DFT results

## PbSn2ZnSeS3 (Cm, monoclinic)
PBEsol0+SOC results
formation energy referenced to the Cm phases of PbSn2ZnS4 and PbSn2ZnSe4: 0.236 meV/atom